First-principles data

MgAu7 (Fm-3m) / r2SCAN meta-GGA / interband imaginary permittivity ε″ at 0.5 eV 61 / interband imaginary permittivity ε″ at 0.75 eV 19 / interband imaginary permittivity ε″ at 1 eV 10 / interband imaginary permittivity ε″ at 1.25 eV 5.8 / interband imaginary permittivity ε″ at 1.5 eV 3.9 / interband imaginary permittivity ε″ at 2 eV 2.4
orthorhombic Ga5Ag5Ba2 (Amm2, No. 38) / r2SCAN meta-GGA / interband imaginary permittivity ε″ at 3 eV 13 / interband imaginary permittivity ε″ at 5 eV 4.5